First-principles data

At the r2SCAN's bands fitted to HSE06's (with spin-orbit coupling) level, Cs4TiSiAs4 (space group I222) (temperature: 900, bands: hse06, carriers: holes, doping: 19) shows a band gap of the bands used, in HSE06 with spin-orbit coupling of 1.27 eV.
At the r2SCAN's bands fitted to HSE06's (with spin-orbit coupling) level, monoclinic La3BiS6 (space group P21/m, monoclinic) (temperature: 900, bands: hse06, carriers: holes, doping: 19) shows a band gap of the bands used, in HSE06 with spin-orbit coupling of 1.75 eV.